Q: What does DFT (r2SCAN) give for Al1 Nb2 Ti1 [P4<sub>2</sub>/mmc, No. 131]?
A: The cell volume (Z = 2) is 137.4 Å³.

Task: estimate the DFT (PBEsol) result for Co1 Fe4 Ge1 Mn6 [Amm2, No. 38].
Answer: cell volume (24 atoms) 264.0 Å³ and volume per atom 11.00 Å³

Task: estimate the DFT (r2SCAN) result for C3 Sc4 [I-43d, No. 220].
Answer: cell volume (Z = 4) 373.5 Å³

Q: What does DFT (r2SCAN) give for Cu2Ge2O7 [C2/m]?
A: The cell volume is 247.9 Å³ and the number of atoms in the cell is 22.

Task: estimate the PET-OMAD-S+D3(BJ) (machine-learned potential) result for Fe2P-type BaCl<sub>2</sub>.
Answer: cell volume (Z = 3) 244.7 Å³

Q: What does mBEEF give for In1 K2 Sb2 Tl1 [Cm, No. 8]?
A: The cell volume is 450.0 Å³ and the number of formula units Z is 2.

Q: What does PET-OMat-S (machine-learned potential) give for HfZrSi2 [Pmm2]?
A: The cell volume is 292.4 Å³ and the number of atoms in the cell is 16.

Q: What does DFT (PBEsol) give for Ni2 Ta1 Zn1 [P4/mmm, No. 123]?
A: The cell volume (Z = 1) is 50.69 Å³.

Task: estimate the DFT (r2SCAN) result for Li2 Mg1 Se4 Sn1 [I-4, No. 82].
Answer: cell volume (16 atoms) 413.3 Å³

Q: What does DFT (r2SCAN) give for Al2 O4 Sr1 [Pnma, No. 62]?
A: The cell volume is 284.2 Å³ and the number of atoms in the cell is 28.

Q: What does DFT (r2SCAN) give for Zn2InN [P1]?
A: The cell volume is 1223 Å³ and the number of formula units Z is 20.

Q: What does DFT (PBEsol) give for Hf1 O4 Ti1 [I4<sub>1</sub>/amd, No. 141]?
A: The cell volume (24 atoms) is 289.1 Å³ and the volume per atom is 12.04 Å³.

Q: What does DFT (r2SCAN) give for elpasolite Cs2NaBiBr6?
A: The cell volume (Z = 4) is 1509 Å³ and the volume per atom is 37.73 Å³.

Task: estimate the DFT-LDA result for Pb2 Se1 Te1 [R-3m, No. 166].
Answer: cell volume (hexagonal axes) 356.8 Å³, number of formula units Z 3 and volume per atom 29.73 Å³

Q: What does DFT (r2SCAN) give for Gd1 Hf6 O16 Ta1 [P1, No. 1]?
A: The cell volume is 283.0 Å³ and the number of atoms in the cell is 24.

Q: What does DFT (PBEsol) give for Ca5 N2 Se2 [C2/m, No. 12]?
A: The cell volume (Z = 2) is 382.1 Å³.

Task: estimate the DFT (PBEsol) result for Ga2AlAs3 [P3m1].
Answer: cell volume 138.0 Å³ and number of atoms in the cell 6

Q: What does AM05 give for WRu2Cu [Pmmm]?
A: The cell volume is 54.04 Å³ and the number of formula units Z is 1.

Task: estimate the TPSS result for rhombohedral perovskite CsGeI<sub>3</sub>.
Answer: cell volume (hexagonal axes) 673.0 Å³ and number of atoms in the cell 15

Q: What does DFT (r2SCAN) give for Pb3 S1 Se1 Te1 [P3m1, No. 156]?
A: The cell volume (Z = 1) is 181.1 Å³.

Q: What does DFT (PBEsol) give for Ta3Cu2 [I4/mmm]?
A: The cell volume (Z = 2) is 153.1 Å³.

Q: What does PBE+D3(BJ) give for WSSe [Cm]?
A: The cell volume is 447.8 Å³ and the number of atoms in the cell is 24.

Q: What does DFT (r2SCAN) give for H4 Rb1 Y1 [R-3m, No. 166]?
A: The cell volume (hexagonal axes) is 302.0 Å³ and the number of atoms in the cell is 18.

Q: What does MS0 give for C3 Hf1 Ti2 [P3m1, No. 156]?
A: The cell volume (6 atoms) is 84.57 Å³.

Task: estimate the DFT (PBEsol) result for Mg2 S1 Te1 [P3m1, No. 156].
Answer: cell volume 330.7 Å³ and number of formula units Z 3

Q: What does DFT (r2SCAN) give for Bi1 Lu2 Sb1 [R-3m, No. 166]?
A: The cell volume (hexagonal axes, 12 atoms) is 346.7 Å³.

Task: estimate the MS1 result for Hg3STe2 [Imm2].
Answer: cell volume 380.2 Å³ and number of formula units Z 2

Task: estimate the PET-OMat-S+D3(BJ) (machine-learned potential) result for As1 In4 P1 Sb2 [R3m, No. 160].
Answer: cell volume (hexagonal axes, 24 atoms) 743.0 Å³

Q: What does DFT (PBEsol) give for La1 Lu1 O9 Y4 [Cm, No. 8]?
A: The cell volume (Z = 2) is 413.3 Å³.

Task: estimate the r²SCAN+D3(BJ) result for As1 S2 [C2/m, No. 12].
Answer: cell volume (Z = 4) 246.5 Å³

Q: What does r²SCAN+U give for Co15 Mo1 O32 Sr8 [Pm, No. 6]?
A: The cell volume (56 atoms) is 721.8 Å³.

Task: estimate the r²SCAN0 result for Ag2 Ge1 In2 Se6 [Cc, No. 9].
Answer: cell volume 1177 Å³, number of atoms in the cell 44 and volume per atom 26.74 Å³